First-principles data

With HSE06, we obtain for BaLaCu2O5 (space group P4/mmm, No. 123) a max abs(m) in Cu atomic spheres of 0.80 μ_B and a max abs(m) in O atomic spheres of 0.39 μ_B.
Calculations on amorphous 72.6HfO2–27.4La2O3 (mol%) with r²SCAN+rVV10 (remark: a learned potential made the glass) yield a mean Z*_Hf of 4.81 e, a mean Z*_La of 4.22 e and a mean Z*_O of -2.55 e.
Calculations on Cu3GeBr2F6 (space group C2/m) with r²SCAN+U yield a main component Vzz of the EFG tensor at Ge of 1.51 ×10²¹ V/m², a η of the EFG at Ge of 0.69, a Ge quadrupolar coupling constant CQ (absolute value) of 7.15 MHz, a Ge NQR frequency ν_NQR (highest line) of 1.14 MHz, a main component Vzz of the EFG tensor at Br of 23.1 ×10²¹ V/m² and a η of the EFG at Br of 0.15.
Calculations on Mn2HfWO8 (space group Cmmm, No. 65) with r²SCAN+U yield a rate of change of the band gap with pressure of -49.3 meV/GPa, a calculated band gap volume deformation potential of 6.91 eV, a calculated dE_g^dir/d ln V of 6.91 eV, a relative change in magnetic moment per unit volumetric strain, (dM/M)/(dV/V) of 0.27 and a hydrostatic bulk modulus of 140 GPa.